DFT results

silicon-I, defect pair of a substitutional Se impurity and F at an interstitial site by r2SCAN → pair binding energy ((Se_Si-F_i) (q = +1) formed from Se_Si (q = 0) + F_i (q = +1), energy cost of separating the pair) 1.36 eV, pair binding energy ((Se_Si-F_i) (q = 0) formed from Se_Si (q = +1) + F_i (q = -1), energy cost of separating the pair) 1.14 eV
θ-aluminum oxide [#12], defect pair of a N substitutional on O and a N substitutional on O by HSE06 → pair binding energy ((N_O-N_O) (q = +3) formed from N_O (q = +1) + N_O (q = +2), energy cost of separating the pair) 2.95 eV, pair binding energy ((N_O-N_O) (q = +2) formed from N_O (q = +1) + N_O (q = +1), energy cost of separating the pair) 2.51 eV, pair binding energy ((N_O-N_O) (q = 0) formed from N_O (q = 0) + N_O (q = 0), energy cost of separating the pair) 2.02 eV, pair binding energy ((N_O-N_O) (q = -2) formed from N_O (q = -1) + N_O (q = -1), energy cost of separating the pair) -0.59 eV
ordered Hf0.5Zr0.5O2 [#7], defect pair of a Ga substitutional on Hf and a Ta substitutional on Hf, ordered mixed crystal by r2SCAN (remark: some electrons of Ga_Hf–Ta_Hf(-4) may be the host's own; the host may rearrange around Ga_Hf–Ta_Hf(-4); some electrons of Ta_Hf(-3) may be the host's own) → pair binding energy ((Ga_Hf-Ta_Hf) (q = -4) formed from Ga_Hf (q = -1) + Ta_Hf (q = -3), energy cost of separating the pair) -0.18 eV
monoclinic hafnia [#14], defect pair of a F substitutional on O and a Hf monovacancy by HSE06 (remark: the host may rearrange around F_O–v_Hf(-1); the host may rearrange around v_Hf(-2)) → pair binding energy ((F_O-V_Hf) (q = -1) formed from F_O (q = +1) + V_Hf (q = -2), energy cost of separating the pair) 1.38 eV
beta-gallium(III) oxide, defect pair of a C substitutional on O and a Hf substitutional on Ga by HSE06 → pair binding energy (E_F = E_v + E_g/2, energy cost of separating the pair) -1.33 eV, pair binding energy (n-type limit, E_F = E_c, energy cost of separating the pair) 0.70 eV, pair binding energy (neutral pair from neutral constituents, energy cost of separating the pair) 0.25 eV
zinc-blende Si0.5Ge0.5, defect pair of a P substitutional on Si and a Ge monovacancy, ordered mixed crystal by r2SCAN (remark: P_Si–v_Ge(0) can rearrange into a lower defect; P_Si(+1) can rearrange into a lower defect; v_Ge(-1) can rearrange into a lower defect) → pair binding energy ((P_Si-V_Ge) (q = 0) formed from P_Si (q = +1) + V_Ge (q = -1), energy cost of separating the pair) 1.17 eV
wurtzite aluminum nitride, defect pair of H at an interstitial site and interstitial N by r2SCAN → pair binding energy ((H_i-N_i) (q = +2) formed from H_i (q = +1) + N_i (q = +1), energy cost of separating the pair) -0.26 eV, pair binding energy ((H_i-N_i) (q = +1) formed from H_i (q = +1) + N_i (q = 0), energy cost of separating the pair) 1.54 eV, pair binding energy ((H_i-N_i) (q = 0) formed from H_i (q = +1) + N_i (q = -1), energy cost of separating the pair) 2.30 eV, pair binding energy ((H_i-N_i) (q = -2) formed from H_i (q = -1) + N_i (q = -1), energy cost of separating the pair) 0.00 eV
monoclinic zirconium dioxide [#14], defect pair of a Sr substitutional on Zr and H at an interstitial site by HSE06 (remark: the host may rearrange around Sr_Zr–H_i(+2); a lower state of Sr_Zr–H_i(+2) may be missing; the host may rearrange around Sr_Zr(0)) → pair binding energy ((Sr_Zr-H_i) (q = +2) formed from Sr_Zr (q = 0) + H_i (q = +1) + h⁺, energy cost of separating the pair) 0.59 eV
hafnon (hafnium silicate), defect pair of a Ti substitutional on Hf and an O monovacancy by PBE0 (remark: some electrons of Ti_Hf–v_O(-3) may be the host's own) → pair binding energy ((Ti_Hf-V_O) (q = -3) formed from Ti_Hf (q = -1) + V_O (q = -2), energy cost of separating the pair) 0.29 eV
wurtzite ZnO [P63mc], Sn on Zn's site next to a vacancy of O by HSE06 → pair binding energy (E_F = E_v + E_g/2, energy cost of separating the pair) 0.36 eV, pair binding energy (n-type limit, E_F = E_c, energy cost of separating the pair) 0.87 eV, pair binding energy (neutral pair from neutral constituents, energy cost of separating the pair) 0.87 eV